First-principles data

Task: estimate the PBEsol+DMFT result for the (100) surface of tetragonal WMo2O6 (No. 136) (4.9 Å film).
Answer: electronic heat capacity coefficient 25.650 mJ/(mol K²)

Task: estimate the PET-OMAD-S (machine-learned potential) result for TiTaNbAl (F-43m).
Answer: lowest Γ-point phonon frequency excluding acoustic modes (imaginary reported as negative) 147.2 1/cm, average linear CTE at 300 K 8.437 10⁻⁶/K, Grüneisen parameter at 300 K 1.602, isobaric heat capacity at 300 K 93.44 J/(mol K) and standard entropy at 298.15 K 124.56 J/(mol K)

Q: What does PBEsol+DMFT give for orthorhombic PdSe2F (No. 20) (+1% uniaxial strain along [100])?
A: The electronic heat capacity coefficient is 4.772 mJ/(mol K²).

Q: What does r2SCAN give for monoclinic V6NiIr5 (No. 10)?
A: The formation energy relative to the convex hull is 54 meV per atom, the E_coh per atom is 6.20 eV/atom, the electronic density of states at the Fermi level N(EF) is 0.78 per eV per atom, the unrenormalised electronic heat capacity coefficient is 22.1 mJ/(mol K²), the density ρ is 13.66 g/cm3 and the ΔEf with SOC is -0.505 eV/atom.

Task: estimate the PBEsol+DMFT result for tetragonal Pb2RuTaO6 (No. 123) (at 5 GPa).
Answer: electronic heat capacity coefficient 23.39 mJ/(mol K²)

Task: estimate the r2SCAN result for orthorhombic La6Zn5Sn (No. 65).
Answer: formation energy relative to the convex hull 41 meV per atom, E_coh per atom 3.26 eV/atom, electronic density of states at the Fermi level N(EF) 1.12 per eV per atom, unrenormalised electronic heat capacity coefficient 31.7 mJ/(mol K²), density ρ 6.45 g/cm3 and ΔEf with SOC -0.413 eV/atom

Q: What does r2SCAN+rVV10 give for hexagonal Pd2SbTe2 (No. 194)?
A: The formation energy relative to the convex hull is 0.0 meV per atom, the E_coh per atom is 3.73 eV/atom, the electronic density of states at the Fermi level N(EF) is 0.42 per eV per atom, the unrenormalised electronic heat capacity coefficient is 5.00 mJ/(mol K²), the density ρ is 8.56 g/cm3 and the ΔEf with SOC is -0.386 eV/atom.

Task: estimate the r2SCAN+rVV10 result for trigonal CsCu3S2 (No. 164).
Answer: heat capacity at constant volume (50 K) 64.2 J/(mol K), heat capacity at constant volume (100 K) 97.8 J/(mol K), heat capacity at constant volume (200 K) 127.2 J/(mol K), heat capacity at constant volume (298 K) 138.0 J/(mol K), heat capacity at constant volume (600 K) 146.4 J/(mol K) and heat capacity at constant volume (1000 K) 148.8 J/(mol K)

Q: What does r2SCAN+rVV10 give for tetragonal Au2Se (No. 129)?
A: The formation energy relative to the convex hull is 106 meV per atom, the E_coh per atom is 3.40 eV/atom, the electronic density of states at the Fermi level N(EF) is 0.004 per eV per atom, the unrenormalised electronic heat capacity coefficient is 0.03 mJ/(mol K²), the density ρ is 10.91 g/cm3 and the ΔEf with SOC is 0.070 eV/atom.

Task: estimate the PBEsol+DMFT result for the (001) surface of monoclinic FeCr2S4 (iron thiochromite) (No. 12) (5.1 Å film).
Answer: electronic heat capacity coefficient 11.480 mJ/(mol K²)

Q: What does r2SCAN+U, harmonic give for BiCu3Co4O12 (Im-3)?
A: The first phononic bandgap edge ratio f_upper/f_lower from r2SCAN+U (1 when there is no gap) is 1.08, the zero-point energy (r2SCAN+U) is 75.6 meV per atom and the vibrational contribution to the entropy at T = 298 K from r2SCAN with a Hubbard U correction is 318 J/(mol K).

Q: What does PBEsol, harmonic give for tetragonal Ta3B2 (No. 127)?
A: The ratio of upper to lower edge frequency of the lowest phonon band gap (PBEsol, 1 if no gap) is 2.11, the phonon zero-point energy (ZPE) with the PBEsol functional is 59.1 meV per atom and the S_vib (298 K, PBEsol) is 109.0 J/(mol K).

Experiment gives La2(SeO4)3 (phase not stated) a standard entropy of 81 cal/(mol K) (298 K).
Task: estimate the r2SCAN result for La2(SeO4)3 (R-3c).
Answer: S_vib(50 K) 87 J/(mol K), S_vib(100 K) 185 J/(mol K), S_vib(200 K) 338 J/(mol K), S_vib(298 K) 456 J/(mol K), S_vib(600 K) 702 J/(mol K) and S_vib(1000 K) 906 J/(mol K)

Q: What does r2SCAN give for tetragonal Zr4TiNi (No. 124)?
A: The formation energy relative to the convex hull is 121 meV per atom, the E_coh per atom is 5.39 eV/atom, the electronic density of states at the Fermi level N(EF) is 1.38 per eV per atom, the unrenormalised electronic heat capacity coefficient is 19.44 mJ/(mol K²) and the density ρ is 6.46 g/cm3.

Task: estimate the r2SCAN result for tetragonal Y2Sc2BiP (No. 107).
Answer: formation energy relative to the convex hull 79 meV per atom, E_coh per atom 4.60 eV/atom, electronic density of states at the Fermi level N(EF) 0.58 per eV per atom, unrenormalised electronic heat capacity coefficient 8.22 mJ/(mol K²), density ρ 5.85 g/cm3 and ΔEf with SOC -0.927 eV/atom

Task: estimate the r2SCAN result for PtIn3 (Cmcm).
Answer: formation energy relative to the convex hull 51 meV per atom, E_coh per atom 3.63 eV/atom, electronic density of states at the Fermi level N(EF) 0.24 per eV per atom, unrenormalised electronic heat capacity coefficient 2.28 mJ/(mol K²), density ρ 10.39 g/cm3 and ΔEf with SOC -0.395 eV/atom

Task: estimate the PBEsol+DMFT result for orthorhombic MgTi (No. 67).
Answer: electronic heat capacity coefficient 3.320 mJ/(mol K²)

Q: What does r2SCAN give for Pt12Ga3Si (P4/mmm)?
A: The formation energy relative to the convex hull is 72 meV per atom, the E_coh per atom is 5.52 eV/atom, the electronic density of states at the Fermi level N(EF) is 0.53 per eV per atom, the unrenormalised electronic heat capacity coefficient is 19.8 mJ/(mol K²), the density ρ is 18.05 g/cm3 and the ΔEf with SOC is -0.411 eV/atom.

Q: What does PBEsol+DMFT give for tetragonal TiCo4Si3 (No. 139) (at 9 GPa)?
A: The electronic heat capacity coefficient is 40.320 mJ/(mol K²).

Task: estimate the PBEsol+DMFT result for orthorhombic CoPtSn8 (No. 21).
Answer: electronic heat capacity coefficient 9.11 mJ/(mol K²)

Q: What does r2SCAN+U give for Fe2MoO4 (C2/m)?
A: The S_vib(50 K) is 5.6 J/(mol K), the S_vib(100 K) is 27.3 J/(mol K), the S_vib(200 K) is 81.9 J/(mol K), the S_vib(298 K) is 130.9 J/(mol K), the S_vib(600 K) is 237.3 J/(mol K) and the S_vib(1000 K) is 322.7 J/(mol K).

Q: What does r2SCAN give for monoclinic Mg8PdZn3 (No. 3)?
A: The formation energy relative to the convex hull is 0.0 meV per atom, the E_coh per atom is 2.06 eV/atom, the electronic density of states at the Fermi level N(EF) is 0.34 per eV per atom, the unrenormalised electronic heat capacity coefficient is 9.6 mJ/(mol K²) and the density ρ is 3.59 g/cm3.

Task: estimate the r2SCAN result for Sc2Ir3Ga (P-3m1).
Answer: formation energy relative to the convex hull 12 meV per atom, E_coh per atom 6.32 eV/atom, electronic density of states at the Fermi level N(EF) 0.04 per eV per atom, unrenormalised electronic heat capacity coefficient 0.54 mJ/(mol K²), density ρ 13.13 g/cm3 and ΔEf with SOC -0.920 eV/atom

Task: estimate the r2SCAN result for rhombohedral HfPd12Cu6 (No. 148).
Answer: formation energy relative to the convex hull 40 meV per atom, E_coh per atom 4.40 eV/atom, electronic density of states at the Fermi level N(EF) 0.41 per eV per atom, unrenormalised electronic heat capacity coefficient 18.6 mJ/(mol K²), density ρ 11.31 g/cm3 and ΔEf with SOC -0.243 eV/atom